With r2SCAN, we obtain for Sr2RhIrN2 (space group Pmmm) a real part of the dielectric function at 633 nm of -2.1 and an imaginary part of the relative permittivity at 633 nm of 4.2. With r2SCAN, we obtain for Sn2Zn4Sr3 (space group C2/m) a real part of the dielectric function at 633 nm of -5.5 and an imaginary part of the relative permittivity at 633 nm of 16. With r2SCAN, we obtain for InZr8 (space group I4/mmm) a real part of the dielectric function at 633 nm of -5.2 and an imaginary part of the relative permittivity at 633 nm of 20. With r2SCAN, we obtain for Y6C2TeSe3 (space group C2/m) a real part of the dielectric function at 633 nm of 6.9 and an imaginary part of the relative permittivity at 633 nm of 4.5. Calculations on PdNiSi2 (space group Pmc21) with r2SCAN yield a real part of the dielectric function at 633 nm of 6.7 and an imaginary part of the relative permittivity at 633 nm of 18. With r2SCAN, we obtain for Zn5Ag2Pd (space group I4/mmm) a real part of the dielectric function at 633 nm of -11 and an imaginary part of the relative permittivity at 633 nm of 12. Calculations on CuPt4Mg2Si3 (space group P-4m2) with r2SCAN yield a real part of the dielectric function at 633 nm of -11 and an imaginary part of the relative permittivity at 633 nm of 18. With r2SCAN, we obtain for Pd4Au3Sb (space group I4/mmm) a real part of the dielectric function at 633 nm of -5.0 and an imaginary part of the relative permittivity at 633 nm of 18.